{"formula": "Ti3Ni16Ru4P6", "sg": "Cm", "xc": "r²SCAN", "unit-cell volume (58 atoms) [Å³]": 686.7, "volume per atom [Å³]": 11.84}
{"formula": "Ac2SnO", "sg": "P3121", "xc": "r²SCAN", "unit-cell volume [Å³]": 404.2, "number of atoms in the cell": 12, "volume per atom [Å³]": 33.68}